1. Zr12CdTlC6Te4 [P3, #143]: r2SCAN meta-GGA cell volume per atom 18 Å3/atom
2. Ba5Sb4 [Cmce, #64], point defect C_Sb, frac. coords [0, 0.11, 0.61], Wyckoff symbol 8f: r²SCAN+rVV10 with HSE06 band edges number of unpaired spins in charge state 0 1
3. BaAl4S7 [Pmn21, #31]: r²SCAN shifted to the HSE06 gap refractive index extrapolated to infinite wavelength 2.15, clamped-ion dielectric permittivity ε(∞) 4.61, n at 589 nm 2.22, double refraction at long wavelengths 0.018, optical anisotropy Δn (589 nm) 0.020, Vd 24
4. Hf2N2O [C2/m]: HSE06 hybrid DFT unit-cell edge length a 10.46 Å, length of lattice vector b 4.241 Å, unit-cell parameter c 6.772 Å, density 9.837 g/cm3, average nearest-neighbor distance ⟨dNN⟩ 2.083 Å, conventional unit-cell parameter β 115.7 deg
5. YCoSn3 [I4mm, #107]: r2SCAN meta-GGA calculated band gap Eg 0.0 eV
6. Cu2ZnTeO6 [C2/c, #15]: r2SCAN meta-GGA cell volume per atom 13 Å3/atom
7. Cs3TeO3F3 [R3]: r2SCAN meta-GGA valence-band hole effective mass within the ab plane 12 mₑ
8. TbV4Fe8 [I4/mmm, #139], (110) surface, top layer TbFe2, then 2 Fe: r2SCAN meta-GGA electron work function 3.3 eV
9. Mg2RuAl3 [P63/mmc, #194], 99Ru Mössbauer spectrum: r2SCAN meta-GGA isomeric shift of ruthenium referred to Ru metal -0.30 mm/s, e²qQ for Ru -0.11 mm/s, main component Vzz of the EFG tensor at Ru -1.42 ×10²¹ V/m², asymmetry parameter of the electric field gradient at Ru 0.00
10. BaAs2O6 [P-31m, #162]: r2SCAN meta-GGA compression modulus 120 GPa
11. La2Ni2Si [Immm, #71]: r2SCAN meta-GGA R(450 nm) 53 %, R(550 nm) 54 %, R(633 nm) 56 %, R(650 nm) 57 %
12. ScIrRh2 [P4/mmm]: r2SCAN meta-GGA unit-cell edge length a 3.911 Å, unit-cell parameter c 3.889 Å, density 12.37 g/cm3, average nearest-neighbor distance ⟨dNN⟩ 2.758 Å
13. ordered Hf0.5Zr0.5In [P4/mmm, #123]: r2SCAN meta-GGA mean Bader atomic volume of hafnium 18.9 Å³, mean Bader atomic volume of zirconium 18.0 Å³, mean Bader atomic volume of indium 24.8 Å³
14. Ba6Sn2NF [Fm-3m, #225]: r²SCAN+rVV10 n(Ba 5p) per atom summed over filled states 6.0, centroid of the occupied Ba 5p PDOS (EF = 0) -14.24 eV, n(Sn 5s) per atom summed over filled states 1.7, centroid of the occupied Sn 5s PDOS (EF = 0) -6.44 eV, n(Sn 5p) per atom summed over filled states 4.2, centroid of the occupied Sn 5p PDOS (EF = 0) -1.11 eV
15. amorphous S-Ge-Sn (32 at.% Ge and 14 at.% Sn, balance S): r²SCAN+rVV10 (remark: a learned potential made the glass; this method failed its lab check; its conductivities tend to be low) Allen–Feldman thermal conductivity κAF at 300 K 0.234 W m-1 K-1, thermal diffusivity D at T = 300 K 0.151 mm²/s
16. Ti6Mn5Ir [Immm, #71]: r²SCAN + spin-orbit coupling Ir orbital magnetic moment (spin quantization axis along b) 0.026 Bohr magnetons, local orbital moment on Ir for spin quantisation along the a axis 0.024 Bohr magnetons
17. Sr2GaAsN [P21/m, #11]: r2SCAN meta-GGA cell volume per atom 23 Å3/atom
18. ScIrIn5 [P4/mmm, #123]: r2SCAN meta-GGA plasma energy ħω_p 4.61 eV, Fermi velocity vF (rms) 7.38 ×10⁵ m/s, product of resistivity and mean free path 17.8 ×10⁻¹⁶ Ω m², lowest plasma frequency ωp 3.87 eV, maximum plasma energy ħω_p 4.94 eV, figure of merit ρλ along the optimal transport axis 15.8 ×10⁻¹⁶ Ω m²
19. ZnMn2S4 [Fd-3m, #227]: r2SCAN meta-GGA asymmetry parameter of the electric field gradient at S 0.00, magnitude of e²qQ/h at the S site 2.90 MHz, maximum sulfur nuclear quadrupole resonance (NQR) frequency 1.45 MHz
20. BiSbTe3 [P2/m, #10], point defect H_i, in the growth limit that most favours this defect: r²SCAN+rVV10 with HSE06 band edges formation energy in the +1 charge state with the Fermi level at the valence band maximum 1.27 eV, formation energy in the -1 charge state with the Fermi level at the valence band maximum 2.27 eV
21. YbB4O7 [Pmn21]: r²SCAN shifted to the HSE06 gap + spin-orbit coupling energy at which direct absorption first reaches 1 per micrometre 4.76 eV, calculated energy difference ΔE (absorption onset minus band gap) 0.42 eV, energy at which direct absorption first reaches 10 per micrometre 5.85 eV, direct optical absorption coefficient α at λ = 589 nm 0.00 per μm, ideal solar cell efficiency η (thickness L = 0.5 μm, direct absorption) 0.0 %
22. Ba3ZrSn2O9 [P-3m1]: r2SCAN meta-GGA n(Ba 5p) per atom summed over filled states 5.9, DOS-weighted average of E − E_VBM over occupied Ba 5p states -10.37 eV, n(Zr 4d) per atom summed over filled states 1.9, DOS-weighted average of E − E_VBM over occupied Zr 4d states -2.75 eV, n(Sn 5s) per atom summed over filled states 0.6, DOS-weighted average of E − E_VBM over occupied Sn 5s states -6.35 eV
23. Ba8RhAs3Cl4 [R-3m, #166]: r²SCAN+rVV10 E_hull 0.0 meV per atom, atomization energy per atom 4.22 eV atom⁻¹, density 4.64 g/cm3
24. ZnBe3Se4 [P-43m, #215], point defect Va_Be, in the growth limit that most favours this defect: r²SCAN with HSE06 band edges ΔHf (EF = E_VBM + Eg/2) 0.25 eV
25. W–ZnO(0001) interface: r2SCAN meta-GGA interface energy -0.07 J/m^2
26. Cs2SrNpO6 [Fm-3m]: r2SCAN meta-GGA calculated Eg (with SOC) 0.00 eV
27. Y2W2O7 [C2/m, #12]: r²SCAN+U elastic modulus c44 98.1 GPa, elastic modulus c55 89.5 GPa, elastic modulus c66 99.3 GPa, elastic modulus c15 9.0 GPa, elastic modulus c25 -5.0 GPa, elastic modulus c35 9.3 GPa
28. SbO(AsO4) [C2/c, #15]: r2SCAN meta-GGA specific heat cv at 298 K 0.444 J/g·K
29. InAl2As3 [Imm2, #44], ε_biax = -3.6% in the (001) plane, all other strains zero: PET-MAD-S 1.6 (machine-learned potential) min. optical phonon freq. at Γ (imag. as negative) 62.76 cm⁻¹
30. baddeleyite TiO2, point defect O_i: r²SCAN with HSE06 band edges ε(2+/+) − Ev 0.85 eV, Ec − ε(2+/+) 2.99 eV, ε(+/0) − Ev 1.26 eV, Ec − ε(+/0) 2.57 eV, ε(0/2−) − Ev 2.12 eV, Ec − ε(0/2−) 1.71 eV
31. AgZn–CdZnTe2(110) interface: r2SCAN meta-GGA interface energy 0.67 J/m^2
32. I-42d AgInTe2(110) on P-4m2 InGaSb2(112) [zincblende (110)], fit 2: r²SCAN+rVV10 (remark: not checked against measurements) hole barrier from AgInTe2 into InGaSb2 -0.41 eV, electron barrier from InGaSb2 into AgInTe2 0.12 eV